First-principles data

Formula & Space group & Functional & Result \\
\hline
Mg$_{3}$Au & P6$_{3}$cm & DFT-r2SCAN & interband part of Im ε(ω) at a photon energy of 3 eV 8.9; interband part of Im ε(ω) at a photon energy of 5 eV 2.1 \\
HfMn$_{2}$Al$_{5}$ & I4/mmm & DFT-r2SCAN & interband part of Im ε(ω) at a photon energy of 3 eV 17; interband part of Im ε(ω) at a photon energy of 5 eV 11 \\
CaMg3Ag2 & P63/mmc & DFT-r2SCAN & interband part of Im ε(ω) at a photon energy of 0.5 eV 71; interband part of Im ε(ω) at a photon energy of 0.75 eV 30; interband part of Im ε(ω) at a photon energy of 1 eV 18; interband part of Im ε(ω) at a photon energy of 1.25 eV 25; interband part of Im ε(ω) at a photon energy of 1.5 eV 26; interband part of Im ε(ω) at a photon energy of 2 eV 12 \\
EuLuPd2 & P4/mmm & DFT-r2SCAN & interband part of Im ε(ω) at a photon energy of 3 eV 6.0; interband part of Im ε(ω) at a photon energy of 5 eV 5.7 \\
Hf4FeAl & P4/mcc & DFT-r2SCAN & interband part of Im ε(ω) at a photon energy of 3 eV 13; interband part of Im ε(ω) at a photon energy of 5 eV 8.4 \\
Ag$_{8}$Ga$_{2}$Al$_{3}$ & C2/m & DFT-r2SCAN & interband part of Im ε(ω) at a photon energy of 3 eV 11; interband part of Im ε(ω) at a photon energy of 5 eV 3.6 \\
PdAuSb$_{4}$ & P2$_{1}$/c & DFT-r2SCAN & interband part of Im ε(ω) at a photon energy of 3 eV 19; interband part of Im ε(ω) at a photon energy of 5 eV 5.5 \\
PdCr$_{2}$S$_{4}$ & Fd-3m & DFT-r2SCAN & interband part of Im ε(ω) at a photon energy of 3 eV 8.8; interband part of Im ε(ω) at a photon energy of 5 eV 5.1 \\
ScNi$_{4}$Sb & F-43m & DFT-r2SCAN & interband part of Im ε(ω) at a photon energy of 0.5 eV 69; interband part of Im ε(ω) at a photon energy of 0.75 eV 28; interband part of Im ε(ω) at a photon energy of 1 eV 28; interband part of Im ε(ω) at a photon energy of 1.25 eV 55; interband part of Im ε(ω) at a photon energy of 1.5 eV 42; interband part of Im ε(ω) at a photon energy of 2 eV 36 \\
L12 PdCu3 & Pm-3m & DFT-r2SCAN & interband part of Im ε(ω) at a photon energy of 0.5 eV 8.5; interband part of Im ε(ω) at a photon energy of 0.75 eV 7.2; interband part of Im ε(ω) at a photon energy of 1 eV 14; interband part of Im ε(ω) at a photon energy of 1.25 eV 23; interband part of Im ε(ω) at a photon energy of 1.5 eV 23; interband part of Im ε(ω) at a photon energy of 2 eV 15 \\
La$_{5}$MgAl$_{3}$ & P6$_{3}$/mcm & DFT-r2SCAN & interband part of Im ε(ω) at a photon energy of 0.5 eV 61; interband part of Im ε(ω) at a photon energy of 0.75 eV 51; interband part of Im ε(ω) at a photon energy of 1 eV 41; interband part of Im ε(ω) at a photon energy of 1.25 eV 37; interband part of Im ε(ω) at a photon energy of 1.5 eV 29; interband part of Im ε(ω) at a photon energy of 2 eV 21 \\
SrCaCuSb2 & Cmc21 & r2SCAN+rVV10 & interband part of Im ε(ω) at a photon energy of 0.5 eV 23; interband part of Im ε(ω) at a photon energy of 0.75 eV 16; interband part of Im ε(ω) at a photon energy of 1 eV 9.1; interband part of Im ε(ω) at a photon energy of 1.25 eV 3.8; interband part of Im ε(ω) at a photon energy of 1.5 eV 3.8; interband part of Im ε(ω) at a photon energy of 2 eV 2.9 \\
HfNi9Al2 & P4/mmm & DFT-r2SCAN & interband part of Im ε(ω) at a photon energy of 0.5 eV 34; interband part of Im ε(ω) at a photon energy of 0.75 eV 43; interband part of Im ε(ω) at a photon energy of 1 eV 42; interband part of Im ε(ω) at a photon energy of 1.25 eV 50; interband part of Im ε(ω) at a photon energy of 1.5 eV 48; interband part of Im ε(ω) at a photon energy of 2 eV 29 \\
Hf$_{2}$MnIr & P4/mmm & DFT-r2SCAN & interband part of Im ε(ω) at a photon energy of 0.5 eV 66; interband part of Im ε(ω) at a photon energy of 0.75 eV 40; interband part of Im ε(ω) at a photon energy of 1 eV 30; interband part of Im ε(ω) at a photon energy of 1.25 eV 27; interband part of Im ε(ω) at a photon energy of 1.5 eV 24; interband part of Im ε(ω) at a photon energy of 2 eV 19 \\
La$_{2}$PdPtAu & P2$_{1}$/m & DFT-r2SCAN & interband part of Im ε(ω) at a photon energy of 3 eV 12; interband part of Im ε(ω) at a photon energy of 5 eV 8.0 \\
Ag$_{8}$Zn$_{4}$In & C2/m & DFT-r2SCAN & interband part of Im ε(ω) at a photon energy of 3 eV 6.4; interband part of Im ε(ω) at a photon energy of 5 eV 3.2 \\
Ti$_{4}$TaC$_{4}$ & I4/m & DFT-r2SCAN & interband part of Im ε(ω) at a photon energy of 0.5 eV 34; interband part of Im ε(ω) at a photon energy of 0.75 eV 20; interband part of Im ε(ω) at a photon energy of 1 eV 19; interband part of Im ε(ω) at a photon energy of 1.25 eV 22; interband part of Im ε(ω) at a photon energy of 1.5 eV 27; interband part of Im ε(ω) at a photon energy of 2 eV 23 \\
La$_{2}$ScRhPd$_{2}$Sn$_{3}$ & Amm2 & DFT-r2SCAN & interband part of Im ε(ω) at a photon energy of 0.5 eV 22; interband part of Im ε(ω) at a photon energy of 0.75 eV 16; interband part of Im ε(ω) at a photon energy of 1 eV 21; interband part of Im ε(ω) at a photon energy of 1.25 eV 27; interband part of Im ε(ω) at a photon energy of 1.5 eV 28; interband part of Im ε(ω) at a photon energy of 2 eV 21 \\
AgSnSeS & P4mm & r2SCAN+rVV10 & interband part of Im ε(ω) at a photon energy of 3 eV 9.1; interband part of Im ε(ω) at a photon energy of 5 eV 8.2 \\
Mg$_{5}$NiPd$_{2}$In$_{2}$ & P4/mbm & DFT-r2SCAN & interband part of Im ε(ω) at a photon energy of 0.5 eV 158; interband part of Im ε(ω) at a photon energy of 0.75 eV 79; interband part of Im ε(ω) at a photon energy of 1 eV 47; interband part of Im ε(ω) at a photon energy of 1.25 eV 27; interband part of Im ε(ω) at a photon energy of 1.5 eV 22; interband part of Im ε(ω) at a photon energy of 2 eV 16 \\
Ce7O12 & R-3 & r2SCAN+U & interband part of Im ε(ω) at a photon energy of 3 eV 0.23; interband part of Im ε(ω) at a photon energy of 5 eV 3.8 \\
NbMoB$_{3}$ & Cmcm & DFT-r2SCAN & interband part of Im ε(ω) at a photon energy of 0.5 eV 68; interband part of Im ε(ω) at a photon energy of 0.75 eV 69; interband part of Im ε(ω) at a photon energy of 1 eV 64; interband part of Im ε(ω) at a photon energy of 1.25 eV 54; interband part of Im ε(ω) at a photon energy of 1.5 eV 39; interband part of Im ε(ω) at a photon energy of 2 eV 21 \\
Ba$_{3}$AlGe$_{3}$ & Imm2 & DFT-r2SCAN & interband part of Im ε(ω) at a photon energy of 0.5 eV 22; interband part of Im ε(ω) at a photon energy of 0.75 eV 17; interband part of Im ε(ω) at a photon energy of 1 eV 12; interband part of Im ε(ω) at a photon energy of 1.25 eV 9.9; interband part of Im ε(ω) at a photon energy of 1.5 eV 8.9; interband part of Im ε(ω) at a photon energy of 2 eV 11 \\
Ca$_{3}$Au$_{4}$Si$_{2}$ & C2/m & DFT-r2SCAN & interband part of Im ε(ω) at a photon energy of 3 eV 4.8; interband part of Im ε(ω) at a photon energy of 5 eV 6.2 \\
BaBi$_{4}$O$_{6}$Br$_{2}$ & I4/mmm & r2SCAN+rVV10 & interband part of Im ε(ω) at a photon energy of 3 eV 1.4; interband part of Im ε(ω) at a photon energy of 5 eV 8.3 \\
LaAg$_{3}$ & Pmmn & DFT-r2SCAN & interband part of Im ε(ω) at a photon energy of 0.5 eV 69; interband part of Im ε(ω) at a photon energy of 0.75 eV 52; interband part of Im ε(ω) at a photon energy of 1 eV 44; interband part of Im ε(ω) at a photon energy of 1.25 eV 32; interband part of Im ε(ω) at a photon energy of 1.5 eV 22; interband part of Im ε(ω) at a photon energy of 2 eV 10 \\